First-principles data

RuCo3Si8 (Cmmm), at 12 GPa
functional: DFT-LDA
average DOS within approximately ±0.4 eV of the Fermi level: 0.378 states/eV per atom

sodium lutetium sulfide (R3̄m, no. 166), Ni replacing Lu, in the growth environment that most promotes this defect
functional: r2SCAN with HSE06 band edges
E_form (EF at midgap): 0.56 eV

ZnRuLa (P6̄m2, no. 187)
functional: r2SCAN meta-GGA
density: 7.774 g/cm³
average nearest-neighbor distance: 2.736 Å
unit cell dimension a: 4.331 Å
unit-cell edge length c: 4.016 Å
Ru-site bond length averaged over the 3 nearest neighbours: 2.500 Å

CuP2Se6 (C2/c)
functional: r2SCAN+rVV10
plasma frequency ωp: 1.15 eV
Fermi velocity vF (rms): 1.80 ×10⁵ m/s
product of electrical resistivity ρ and carrier mean free path λ: 73.0 ×10⁻¹⁶ Ω m²
lowest plasma frequency ωp: 0.90 eV
Drude plasma energy (maximum over directions): 1.40 eV
product of resistivity and electron mean free path along the most favourable axis: 52.9 ×10⁻¹⁶ Ω m²

Li₁₂Na₃FrGe₄O₁₆ (I4/m, no. 87)
functional: r2SCAN meta-GGA
heat of formation: -2.07 eV atom⁻¹

rutile germanium dioxide, Al replacing Ge, in the growth environment that most promotes this defect
functional: r2SCAN with HSE06 band edges
remark: further charges may be stable
formation energy at the VBM for charge state 0: 1.50 eV
formation energy at the VBM for charge state -1: 2.21 eV

C10H28Co2N2O18 (P-1)
functional: r2SCAN+U+rVV10
bulk modulus K: 29 GPa

aluminum phosphide (P4₂/mnm, no. 136)
functional: RPA@r2SCAN
energy relative to zinc blende: 82.50 meV atom⁻¹